Computed values

At the SevenNet-l3i5 (machine-learned potential) level, Li3LuBr6 (R3) shows a conventional cell volume (hexagonal axes) of 787.6 Å³, a number of atoms in the cell of 30 and a volume per atom of 26.25 Å³.
According to r²SCAN, MgTiN2 (R-3m) has a conventional cell volume (hexagonal axes, 12 atoms) of 117.0 Å³.
At the r²SCAN level, InYSe2 (Cmme) shows a conventional cell volume of 410.6 Å³ and a number of formula units Z of 4.
According to GGA-PBEsol, Al5P2Bi3 (Imm2) has a conventional cell volume (20 atoms) of 532.0 Å³.
At the GGA-PBE level, ZrTiSe4 (P21/m) shows a conventional cell volume of 269.3 Å³ and a number of formula units Z of 2.
According to GGA-PBE, WC-type WN has a conventional cell volume of 20.67 Å³, a number of atoms in the cell of 2 and a volume per atom of 10.34 Å³.
According to r²SCAN, Li2PtGa (F-43m) has a conventional cell volume of 217.6 Å³ and a number of formula units Z of 4.
According to PET-OMAD-S (machine-learned potential), Ag2SnSe3 (Cmc21) has a conventional cell volume (Z = 4) of 646.3 Å³.
According to GGA-PBEsol, Na4HClBr2 (P2/m) has a conventional cell volume of 179.5 Å³, a number of formula units Z of 1 and a volume per atom of 22.44 Å³.
At the r²SCAN level, CrNiP (Pnma) (remark: not the ground state; doubtful) shows a conventional cell volume of 142.1 Å³, a number of formula units Z of 4 and a volume per atom of 11.84 Å³.
At the MACE-MPA-0 (machine-learned potential) level, Sr5Sb3O12 (P-1) shows a conventional cell volume (20 atoms) of 295.6 Å³.
At the r²SCAN level, La3Ga4Si2 (C2/m) shows a conventional cell volume (18 atoms) of 412.0 Å³ and a volume per atom of 22.89 Å³.